Simulation summary

- Ag2Cu2CrTe4 (C2/m): GGA-PBEsol unit cell volume (18 atoms) 379.4 Å³
- Ta$_2$Nb$_2$Ir (Fmmm): r²SCAN unit cell volume (20 atoms) 343.4 Å³, volume per atom 17.17 Å³
- SrCaZnIn7 (P4mm): r²SCAN unit cell volume 269.5 Å³, number of formula units Z 1, volume per atom 26.95 Å³
- BaAuZn$_2$ (R$\bar{3}$m): TM unit cell volume (hexagonal axes) 292.5 Å³, number of formula units Z 3
- Ta$_2$NbWO$_8$ (P2/m): GGA-PBE unit cell volume (Z = 1) 142.0 Å³
- AlBN$_2$ (P3m1): LDA unit cell volume 32.21 Å³, number of atoms in the cell 4, volume per atom 8.051 Å³
- CoTc$_3$ (Pm$\bar{3}$m): WC unit cell volume 52.24 Å³, number of atoms in the cell 4
- NbRu$_2$ (Immm): r²SCAN unit cell volume 90.36 Å³, number of atoms in the cell 6